First-principles data

With DFT (PBEsol), we obtain for In<sub>2</sub>BP<sub>2</sub>As [I-4m2] a unit cell volume (12 atoms) of 249.2 Å³.